* BaCuScTe2S in Cmcm: GW (G0W0@r²SCAN) quasiparticle weight at valence top 0.74, quasiparticle weight at conduction bottom 0.75
* zinc monoxide in R3m, rhombohedral: GW (G0W0@r²SCAN) quasiparticle weight at valence top 0.75, quasiparticle weight at conduction bottom 0.82
* Cu(OH)F in P21/c: GW (G0W0@r²SCAN) quasiparticle weight at valence top 0.69, quasiparticle weight at conduction bottom 0.66
* T′-lanthanum copper oxide: GW (G0W0@HSE06) quasiparticle weight at valence top 0.77, quasiparticle weight at conduction bottom 0.74
* stannite Cu2CdSiTe4: GW (G0W0@r²SCAN) quasiparticle weight at valence top 0.73, quasiparticle weight at conduction bottom 0.77
* Cu2MgSiSe4 in I-42m, tetragonal: GW (G0W0@r²SCAN) quasiparticle weight at valence top 0.72, quasiparticle weight at conduction bottom 0.79